crystal, space group, system, theory, remark, result, expt.
RbCuNpS3, Cmcm, -, r2SCAN, -, calculated band gap Eg 0.92 eV, -
W2O4(PO4), P212121, -, r2SCAN, -, magnetic moment 0.00 μB per atom, -
ScNbSi, I4/mmm, -, r2SCAN, -, ρλ figure of merit along the worst transport axis 30.0 ×10⁻¹⁶ Ω m², -
Sr₄BiSbO, "I4mm, no. 107", holes, HSE06 with spin–orbit coupling, -, peak τ-scaled power factor σS²/τ at 300 K 4.2 ×10¹⁰ W/(m K² s); peak τ-scaled power factor σS²/τ at 600 K 12 ×10¹⁰ W/(m K² s); peak τ-scaled power factor σS²/τ at 900 K 20 ×10¹⁰ W/(m K² s), -
BaAl₄O₇, "Pmn2₁, no. 31", -, r2SCAN, signs depend on the cell's orientation, electronic contribution to the Pockels coefficient r33 0.06 pm/V; electronic contribution to the Pockels coefficient r13 0.02 pm/V; electronic contribution to the Pockels coefficient r23 -0.08 pm/V; electronic contribution to the Pockels coefficient r51 0.02 pm/V; electronic contribution to the Pockels coefficient r42 -0.08 pm/V, -
Pb₂Ge₂STe₃, "R3m, no. 160", biaxially strained by +2.4% in the (0001) plane, r2SCAN, -, atomic volume 30.3 A^3/atom, -
BaSrGeO₄, "P2₁/m, no. 11", -, r2SCAN, -, Pugh's ductility index (B/G) 2.80; longitudinal sound velocity vL 4.13 km/s; speed of sound (transverse waves) 2.03 km/s; average sound velocity 2.28 km/s; TD 264 K; minimum lattice thermal conductivity 0.69 W m-1 K-1, -
RbCoBiCl₆, "P312, no. 149", ferromagnetic, mTASK, doubtful, harmonic mean of the directional hole effective masses 4.551 m₀, -
Pd4AuBi, C2/m, -, r2SCAN, -, ⟨V_Bader⟩(Pd) 16.2 Å^3; ⟨V_Bader⟩(Au) 18.3 Å^3; ⟨V_Bader⟩(Bi) 18.4 Å^3, -
Co₂InAg₃Ru₄, "Amm2, no. 38", lattice parameters set to Co₂InAg₃Cu₄ values, HISS, -, calculated band gap Eg 0.00 eV, -
La3Co2Ga4, C2/m, -, r2SCAN, -, La 5d projected DOS at the Fermi level (states/eV per La atom) 0.64; La 4f projected DOS at the Fermi level (states/eV per La atom) 0.096; Co 3d projected DOS at the Fermi level (states/eV per Co atom) 0.62; Ga 4s projected DOS at the Fermi level (states/eV per Ga atom) 0.050; Ga 4p projected DOS at the Fermi level (states/eV per Ga atom) 0.38, -
BaAl₂SnS₆, "C2/c, no. 15", T/K = 600, r²SCAN+rVV10, -, lattice thermal conductivity κL 1.1 W m-1 K-1; kL (no isotope scattering) 1.1 W m-1 K-1; lattice thermal conductivity at a grain size of 100 nm 0.90 W m-1 K-1; phonon thermal diffusivity 0.66 mm²/s; CV per unit volume 1.70 MJ/(m³ K); specific-heat-weighted anharmonic phonon linewidth in percent of frequency 4.6, -
WNi₃Rh₂, "Cmmm, no. 65", -, r2SCAN, -, volume magnetization μ0M 0.054 T; spin polarization at EF -9 %, -
Y3Cu2Ag, P4/mmm, -, HSE06, -, atomic volume 22.3 A^3/atom, -
MgBeZn₂Se₄, "R3m, no. 160", lattice parameters set to MgBeZn₂S₄ values, PBEsol, -, calculated smallest direct gap 2.378 eV, -
Na₂LiAlP₂, "Cmce, no. 64", T/K = 300, r2SCAN, -, cubic anharmonic force as a percentage of the harmonic force at classical thermal displacements 22; percent 4-phonon contribution to τ⁻¹ of heat-carrying phonons 12; coherence contribution to lattice thermal conductivity in percent 11, -
TiMo₃S₆Te₂, "P3m1, no. 156", biaxially strained by +3% in the (0001) plane, rVV10, -, atomic volume 21.6 A^3/atom, -
Mg₇FeSi₄O₁₆, "P1̄, no. 2", -, r²SCAN+U, -, VB1–VB2 splitting in the spin channel of the VBM 1.89 eV; energy separation between the spin-up and spin-down valence-band maxima 0.84 eV, -
Ti₂IrCu, "Fm3̄m, no. 225", -, r2SCAN, -, average Ti Bader charge 1.46 e; average Ir Bader charge -2.32 e; average Cu Bader charge -0.60 e, -
BaSc₂As₂O, "P4/mmm, no. 123", -, r2SCAN, -, unscreened plasma frequency 2.13 eV; square root of the mean-square Fermi velocity 5.19 ×10⁵ m/s; ρ0 × λ 58.0 ×10⁻¹⁶ Ω m²; minimum plasma energy ħω_p 1.69 eV; largest principal plasma frequency 2.81 eV; resistivity–mean free path product along the best axis 39.0 ×10⁻¹⁶ Ω m², -
Ba₆Pd₂Ge, "Fmmm, no. 69", -, r²SCAN+rVV10, "metallic, and in good metals electrons carry most of the heat", Pugh's ductility index (B/G) 2.04; longitudinal sound velocity vL 2.40 km/s; speed of sound (transverse waves) 1.31 km/s; average sound velocity 1.46 km/s; TD 126 K; minimum lattice thermal conductivity 0.24 W m-1 K-1, -
Sc₃Mo₂Si₃, "P6₃/mcm, no. 193", -, r2SCAN, -, Sc 3d orbital occupancy per atom 2.0; centre of gravity of the occupied Sc 3d states with respect to the Fermi energy -1.56 eV; Mo 4d orbital occupancy per atom 5.4; centre of gravity of the occupied Mo 4d states with respect to the Fermi energy -2.47 eV; Si 3p orbital occupancy per atom 3.0; centre of gravity of the occupied Si 3p states with respect to the Fermi energy -3.03 eV, -
La₂ScInO₆, "P2₁/c, no. 14", -, HSE06, -, calculated band gap Eg 5.24 eV, -
cubic GaAs (110)/tetragonal LaCuOS (102) stack, -, -, r²SCAN+rVV10 with HSE06 band edges, -, valence-band edge of GaAs above that of LaCuOS 0.57 eV; conduction-band edge of GaAs above that of LaCuOS -0.98 eV, -
Ca₃CeTi₄O₁₂, "Pm, no. 6", -, HSE06, -, calculated band gap in one spin channel 2.31 eV, -
Ti2Mn2GaC3, P63/mmc, "double counting: fixed, bands: r2scan, kelvin: 600", "r²SCAN+DMFT at 600 K with a fixed double counting, paramagnetic", -, calculated paramagnetic-phase band gap from dynamical mean-field theory 0.0 eV; long-lived local magnetic moment (DMFT) 1.25 μB; equal-time local moment from DMFT 2.24 μB, -
Al₂SiO₅, "Cmc2₁, no. 36", -, r2SCAN, -, compression modulus 93 GPa, "Al2SiO5 (sillimanite, Pnma): bulk modulus 171 GPa (isothermal, K' refined as 4(3))"
BaSrAgBi, F-43m, at 2 GPa, PBEsol, without LO-TO splitting, highest Γ-point phonon frequency 107 cm-1, -
SmCoGe, "Pnma, no. 62", -, r2SCAN, -, Ge 4p orbital occupancy per atom 3.1; centre of gravity of the occupied Ge 4p states with respect to the Fermi energy -2.79 eV, -
Ba₂Ti₃Ir₄O₁₈, "P2₁/c, no. 14", -, r2SCAN, -, E_hull 3 meV/atom; cohesive energy per atom 5.69 eV atom⁻¹; crystallographic density Dx 7.50 g cm⁻³; formation energy with SOC -2.085 eV atom⁻¹, -
Rb₂UTe₂Se, "C2/m, no. 12", -, r²SCAN+rVV10, -, E_hull 0.0 meV/atom; cohesive energy per atom 3.90 eV atom⁻¹; crystallographic density Dx 5.50 g cm⁻³, -
MnN (manganese mononitride), "I4/m, no. 87", -, MACE-MPA-0 (machine-learned potential), -, heat of formation -0.30 eV atom⁻¹, -